Calculated properties

- Sr-La-Zn compound SrLaZn4 (Imm2): r²SCAN resistivity times mean free path along worst axis 19.2 ×10⁻¹⁶ Ω m²
- C15 NdMg2(111) on a monoclinic As2Te3(100) substrate: r2SCAN+rVV10 (remark: this method failed a lab check: work of separation) work of separation 1.61 J/m²
- strontium palladium boride (SrPd3B) (Pm-3m): r²SCAN plasma frequency 3.87 eV, rms Fermi velocity 3.53 ×10⁵ m/s, resistivity times mean free path 12.8 ×10⁻¹⁶ Ω m²
- V-Co compound V5Co (Cmmm): r²SCAN colour CIELAB (L*) 81, colour CIELAB (a*) 1, colour CIELAB (b*) 4, colour CIELAB (C*) 4
- lead lanthanum iodide (Pb2La4I3) (P-3m1): rev-vdW-DF2 net moment 0.00 μB per atom
- gallium scandium nitride (Ga2Sc3N5) (C2/m), +3% equibiaxial strain in (010), other strain components zero: HSE06 computed smallest direct gap 2.760 eV
- manganese ruthenium silicide (MnRu5Si4) (P4/mmm), 99Ru Mössbauer effect: r²SCAN mean isomer shift against Ru metal -0.39 mm/s
- CoSbP (P2_1/c): r²SCAN field gradient Vzz (Co) -3.83 ×10²¹ V/m², field gradient's asymmetry (Co) 0.59, quadrupole coupling size (Co) 38.9 MHz, highest NQR line (Co) 8.03 MHz, field gradient Vzz (Sb) -9.76 ×10²¹ V/m², field gradient's asymmetry (Sb) 0.47